Calculated properties

Within r²SCAN+rVV10, monoclinic AgSnAsSe3 (space group #11) is found to have an in-plane me* of 0.25 m₀, a density of states effective mass for electrons of 0.82 m₀, a Nc at 300 K of 1.9e+19 cm⁻³, an energy separation to the next conduction band of 0.35 eV, a hole effective mass mp* of 0.51 m₀ and an in-plane hole mass of 0.53 m₀.
Within r²SCAN+rVV10, NbSe2Br2 (space group C2/m) is found to have an in-plane me* of 0.87 m₀, a density of states effective mass for electrons of 5.1 m₀, a Nc at 300 K of 2.9e+20 cm⁻³, an energy separation to the next conduction band of 0.63 eV, a hole effective mass mp* of 2.0 m₀ and an in-plane hole mass of 2.9 m₀.